Calculated properties

Sc5Si3 (P63/mcm)
functional: rVV10
unit cell volume (Z = 2): 314.9 Å³

Ti4Si3Ge (P2/m)
functional: DFT-LDA
unit cell volume: 113.8 Å³
number of atoms in the cell: 8

Ca2MgAg4In3 (P-4m2)
functional: r²SCAN+rVV10
unit cell volume (10 atoms): 233.5 Å³

La3TiAl2O9 (P-3m1)
functional: SevenNet-0 (machine-learned potential)
unit cell volume (Z = 1): 172.6 Å³

K5Ni2F12 (R3m)
functional: r²SCAN+U
unit cell volume (hexagonal axes, 57 atoms): 916.0 Å³

Pb2CdSnS4 (R-3m)
functional: HSE06 hybrid DFT
unit cell volume (hexagonal axes): 585.9 Å³
number of atoms in the cell: 24

Ti4ReSe8 (C2/m)
functional: PET-OMat-S (machine-learned potential)
unit cell volume: 532.8 Å³
number of formula units Z: 2

EuB6 (Pm-3m)
functional: PET-OMat-S (machine-learned potential)
unit cell volume: 71.99 Å³
number of formula units Z: 1